r2SCAN meta-GGA run on ZrV3S6 [P6322] finished: N_4d(EF) of Zr in states/(eV·Zr atom) = 0.89, N_3d(EF) of V in states/(eV·V atom) = 0.79, N_3p(EF) of S in states/(eV·S atom) = 0.079
r²SCAN+rVV10 run on PaPuBr₆ [C2/m, No. 12] finished: magnetic moment per atom = 0.88 Bohr magnetons per atom
r²SCAN+rVV10 run on C₂₂H₃₀CuN₄O₁₄S₂ [P1̄, No. 2] finished: H–O nearest-neighbor distance = 0.97 Å, H–C nearest-neighbor distance = 1.08 Å, N–C nearest-neighbor distance = 1.34 Å, C–O nearest-neighbor distance = 1.39 Å, O–S nearest-neighbor distance = 1.46 Å, N–Cu nearest-neighbor distance = 1.99 Å
r²SCAN+SOC run on U₂Nb [I4/mmm, No. 139] finished: D(E) averaged from about 0.2 eV below to about 0.2 eV above EF = 2.235 states/eV per atom, mean carrier speed at the Fermi energy = 2.011 10⁵ m/s
r²SCAN and HSE06 run on CuWO₄ [P1̄, No. 2] finished: frequency of the strongest IR mode = 713 cm^-1, infrared intensity IIR of the strongest IR-active phonon = 1166 km/mol, total infrared absorption intensity = 5194 km/mol, max. polar LO freq. = 1026 cm^-1
r²SCAN+rVV10 run on HgSnS [Cmme] finished: mass per unit volume = 7.80 g/cc, crystal binding energy relative to isolated atoms = 2.72 eV per atom, electronic DOS g(EF) = 0.13 per eV per atom
r2SCAN meta-GGA run on CrUSe₃ [Pnma, No. 62], at 600 K finished: single-grain lattice thermal conductivity κl (a axis, 100 nm grain) = 0.64 W m⁻¹ K⁻¹, intragrain lattice thermal conductivity along b for a grain size of 100 nm = 0.61 W m⁻¹ K⁻¹, lattice thermal conductivity κL of an individual 100 nm crystallite along the c axis = 0.49 W m⁻¹ K⁻¹
r2SCAN meta-GGA run on La2IrPd3Ge4 [P4mm] finished: C_abs/V of a small sphere in water (400–700 nm) = 24 μm²/μm³, C_abs/V of a small sphere in water (700–1350 nm) = 6.2 μm²/μm³
DFT-LDA run on Bi₄O₃(BO₃)₂ [P2₁/c, No. 14] finished: high-frequency relative permittivity = 5.59
PET-OMat-S (machine-learned potential) run on Ni5GeAl [P4/mmm] finished: volume per atom = 12.3 Å3/atom
HSE06 hybrid DFT run on La₂Ni₄GaAl₃ [P4̄m2, No. 115], on the lattice of La2Pt4GaAl3 finished: D(E) averaged from about 0.2 eV below to about 0.2 eV above EF = 0.693 states/eV per atom
r²SCAN shifted to the HSE06 gap with spin–orbit coupling run on Na₂BiScO₄ [P2/m, No. 10] finished: RI (λ = 589 nm, ⊥ ab plane) = 2.12, refractive index at 589 nm for light polarized along b = 2.28, refractive index at 589 nm for light polarized along a = 2.37